Cl₄KTi [C2/c] was studied in HSE06, where its sizes of the largest moments within atomic spheres (Ti) equals 0.81 μB.

Ag₃Ca₄F₁₂ [Im-3] was studied in HSE06, where its sizes of the largest moments within atomic spheres (Ag) equals 0.23 μB.

Cl₈Fe₂Mn [C2/m] was studied in HSE06, where its sizes of the largest moments within atomic spheres (Mn) equals 4.46 μB, its sizes of the largest moments within atomic spheres (Fe) equals 3.88 μB and its sizes of the largest moments within atomic spheres (Cl) equals 0.20 μB.

La2Co2Ge2C [C2/m] was studied in HSE06, where its sizes of the largest moments within atomic spheres (Co) equals 1.54 μB.

Within HSE06, AgBr₆Ni [P-1] is found to have a sizes of the largest moments within atomic spheres (Ni) of 1.61 μB and a sizes of the largest moments within atomic spheres (Ag) of 0.21 μB.

Within HSE06, F₈Hg₂Sr [I422] is found to have a sizes of the largest moments within atomic spheres (Hg) of 0.36 μB and a sizes of the largest moments within atomic spheres (F) of 0.17 μB.

Within HSE06, Ag₂CoCuO₄ [P2/m] is found to have a sizes of the largest moments within atomic spheres (Cu) of 1.06 μB and a sizes of the largest moments within atomic spheres (O) of 0.28 μB.

NaVIO6 [P312] was studied in HSE06, where its sizes of the largest moments within atomic spheres (V) equals 0.78 μB.